First-principles data

formula  space group  case  experiment  theory  remark  result
AlTaTiW  F-43m  lattice fixed to that of TiWMoAl  -  PBEsol  -  lowest optical phonon frequency at Γ (imaginary shown as negative) 150.7 cm-1
CaAl2Si2-type As2BaCd2  P-3m1  -  -  r2SCAN+rVV10  -  incompressibility 53 GPa
CuGeHf  P-62m  -  -  r2SCAN  -  magnetic moment 0.0 μB per atom
L11 CuPt  R-3m  +1% biaxial strain parallel to (0001)  -  r2SCAN  without LO-TO splitting  highest-frequency Γ mode without LO–TO splitting 242 cm-1
Ga3P2Sb  P3m1  -  -  PBEsol  -  mass density 4.774 g/cc; mean nearest-neighbor separation 2.396 angstrom; a-axis length 4.002 angstrom; cell length c 9.849 angstrom; average nearest-neighbor distance at the 4-coordinate Sb site 2.567 angstrom
2H-SiC  P63mc  at 10 GPa  SiC (4-layer polytype, P63mc) at ambient pressure: Young's modulus 440 GPa (ceramic, mixed 4H/6H, powder with 0.22 wt% O, 3.19 g/cm3); SiC (phase not stated) at ambient pressure: shear modulus 190 GPa (typical value)  PBEsol  -  G_VRH 190.8 GPa; E_VRH 460.1 GPa; elastic constant C11 554.0 GPa; elastic constant C12 146.9 GPa; elastic constant C13 85.92 GPa
aluminium vanadate (AlVO4)  Cmcm  -  -  r2SCAN, of the electrons alone, at long wavelengths  -  double refraction 0.085; n 1.968
NbO4V  Pna21  -  -  r2SCAN+rVV10  -  maximum local magnetic moment 1.43 μB; magnetic polarization J 0.36 T; energy advantage of parallel spin alignment over the best alternative arrangement 10.2 meV per magnetic atom
GaIn3Se2Te2  Cm  2D sheet, 1L  -  PBE+D3(BJ)  -  cleavage energy Ecl 0.3 J m⁻²
Be(N3)Cl  Pnna  -  -  r2SCAN, of the electrons alone, at long wavelengths  -  double refraction 0.294; n 1.580
LaO6Ra2Ta  C2/m  -  -  DD-r2SCANH with spin-orbit coupling  -  calculated band-gap energy 5.9 eV
Be2MoN4Zn  Pmn21  -  -  the RPA on the volume (on PBEsol's orbitals)  -  volume in the random-phase approximation 9.96 Å^3/atom